formula	functional	hole barrier from the film into the substrate [eV]	electron barrier from the substrate into the film [eV]
Na3P(10-11)/AgGaTe2(103) junction	r2SCAN+rVV10 with HSE06 band edges	-0.06	0.04